Calculated properties

With PBEsol+DMFT, we obtain for MoCoP (P-62m) a highest long-lived on-site d-electron moment in the paramagnetic (PM) phase of 0.137 μB, a largest instantaneous d-electron local moment of 1.742 μB and a m*/m_band of 1.253.
With PBEsol+DMFT, we obtain for rhombohedral Ru₂Te₃ (R3̄) a highest long-lived on-site d-electron moment in the paramagnetic (PM) phase of 0.113 μB, a largest instantaneous d-electron local moment of 1.422 μB and a m*/m_band of 1.122.
With PBEsol+DMFT, we obtain for tetragonal CaRuAl₂ (P4/mmm) a highest long-lived on-site d-electron moment in the paramagnetic (PM) phase of 0.060 μB, a largest instantaneous d-electron local moment of 1.369 μB and a m*/m_band of 1.037.
With PBEsol+DMFT, we obtain for PtPdSe4 (C2/m) a highest long-lived on-site d-electron moment in the paramagnetic (PM) phase of 0.049 μB, a largest instantaneous d-electron local moment of 0.953 μB and a m*/m_band of 1.027.
Calculations on trigonal Co₃Pd₂Pt₃ (P3m1) with PBEsol+DMFT yield a highest long-lived on-site d-electron moment in the paramagnetic (PM) phase of 1.617 μB, a largest instantaneous d-electron local moment of 1.909 μB and a m*/m_band of 3.478.
With PBEsol+DMFT, we obtain for tetragonal Mn₄CoAl₅ (P4/mmm) (biaxially strained by +1% in the (001) plane, cell otherwise fixed) a highest long-lived on-site d-electron moment in the paramagnetic (PM) phase of 2.626 μB and a largest instantaneous d-electron local moment of 3.011 μB.
With PBEsol+DMFT, we obtain for monoclinic Fe₃Co₂Pt₄Ni₃ (P2/m) a highest long-lived on-site d-electron moment in the paramagnetic (PM) phase of 2.609 μB and a largest instantaneous d-electron local moment of 2.826 μB.
With PBEsol+DMFT, we obtain for orthorhombic TiMnRh₂ (Pmmm) a highest long-lived on-site d-electron moment in the paramagnetic (PM) phase of 3.580 μB and a largest instantaneous d-electron local moment of 3.744 μB.